Simulation summary

Within r2SCAN+rVV10, AlTa2Te4 (P21/c) is found to have an energy cost of exfoliation per unit area (ΔE_exf) of 20.7 meV/Å^2, an energy of exfoliation of 78 meV/atom, a N(E_F) of the monolayer of 0.43 per eV per atom, a monolayer WF of 4.84 eV and a layer thickness between outermost atomic planes of 3.67 Å. Within r2SCAN, Ag3InAs2O8 (C2/m) is found to have an elastic constant C11 of 148 GPa, an elastic constant C12 of 65.7 GPa, an elastic constant C13 of 94.6 GPa, an elastic constant C22 of 153 GPa, an elastic constant C23 of 66.8 GPa and an elastic constant C33 of 140 GPa.